DFT results

compound, space group, case, method, remark, result
orthorhombic Rh4Hf3Si4, "Immm, No. 71", -, r²SCAN, -, D(EF) with spin-orbit interaction 0.45 per eV per atom; cohesive energy Ec including the spin-orbit interaction 6.29 eV per atom
Cd3(TeO3)2Br2, C2/m, -, r2SCAN+rVV10 shifted to the HSE06 gap, -, nb(589 nm) 2.03; refractive index at 589 nm for light polarized nearly perpendicular to the ab plane 2.04; n(589 nm) at 5° from the a axis 2.12
trigonal Cu3Ba7H17, "P31c, No. 159", -, r²SCAN, -, zz component of the Cu electric-field-gradient tensor in its principal axis system 0.53 ×10²¹ V/m²; Cu quadrupolar asymmetry parameter ηQ 0.97; modulus of the copper nuclear quadrupole coupling e²Qq/h 2.80 MHz; maximum copper nuclear quadrupole resonance (NQR) frequency 1.60 MHz
tetragonal Al5FeTi, "P4/mmm, No. 123", -, r²SCAN, -, highest spin moment in any atom-centred sphere 1.36 μB
triclinic VTi15O24, "P1, No. 1", -, r2SCAN+U, -, E_form -3.1 eV per atom
orthorhombic Sn2Ge4SiC, "Fmm2, No. 42", -, optPBE-vdW, -, volume per atom 23 Å^3/atom
glassy As0.23Sb0.34Se0.43, -, -, r2SCAN+rVV10, a learned potential made the glass, ε∞ 12.8; static relative permittivity 26.7
Ga2Al2P3Sb, R3m, +6.75% shear strain between [0001] and [1-100], HSE, -, lowest optical-branch frequency at the BZ center (negative for an imaginary mode) 50.49 1/cm
PtN2, Pa-3, N vacancy, r2SCAN with HSE06 band edges, further charges may be stable, unpaired electron count at charge +1 0.00; unpaired electron count at charge 0 1; unpaired electron count at charge -1 0.00; unpaired electron count at charge -2 1
Mn3Fe2Co2, R-3m, -, MACE-MPA-0 (machine-learned potential), -, stiffness matrix element C44 73.00 GPa; ν (Hill average) 0.256; polycrystalline longitudinal sound velocity 5.341 km s⁻¹; aggregate shear-wave velocity VS 3.058 km s⁻¹; θD from elastic constants 459.1 K
Ba5TeS4, C2/m, holes, r2SCAN + SOC, -, 900 K Seebeck coefficient when doped to 1e+18 carriers per cubic centimeter 675 μV/K; 900 K Seebeck coefficient when doped to 1e+19 carriers per cubic centimeter 477 μV/K; 900 K Seebeck coefficient when doped to 1e+20 carriers per cubic centimeter 281 μV/K; 900 K Seebeck coefficient when doped to 1e+21 carriers per cubic centimeter 99 μV/K
orthorhombic AgSr3Si2, "Pnma, No. 62", -, r²SCAN, -, "ħω_p 1.82 eV; rms Fermi velocity ⟨v_F²⟩^(1/2) 2.33 ×10⁵ m/s; ρλ 38.5 ×10⁻¹⁶ Ω m²; ħω_p,min 0.90 eV; largest principal value of ωp 2.88 eV; resistivity–mean free path product along the best axis 17.3 ×10⁻¹⁶ Ω m²"